Ba3GaO in Pm-3m
functional: rMS-RPBEl
cell volume (5 atoms): 164.5 Å³

calcium lanthanum silver fluoride (Ca$_{2}$LaAgF$_{8}$) in No. 139
functional: r²SCAN+D4
cell volume (24 atoms): 348.4 Å³

yttrium tantalum nitride (YTaN$_{2}$) in No. 194
functional: PBEsol
cell volume (8 atoms): 94.59 Å³

tungsten tin sulfide (WSnS$_{4}$) in No. 187
functional: PBE+D3(BJ)
cell volume (Z = 1): 117.1 Å³

barium zinc cadmium oxide (Ba$_{2}$Zn$_{3}$CdO$_{6}$) in No. 5
functional: WC
cell volume: 334.2 Å³
number of formula units Z: 2

BaAc$_{2}$Te$_{2}$Se in No. 71
functional: r²SCAN+rVV10
cell volume (Z = 2): 437.5 Å³

barium strontium titanium oxide (BaSrTi$_{2}$O$_{6}$) in No. 225
functional: r2SCAN
cell volume (40 atoms): 495.8 Å³

barium aluminum uranium sulfide (Ba$_{2}$AlUS$_{6}$) in No. 225
functional: r2SCAN
cell volume (Z = 4): 980.0 Å³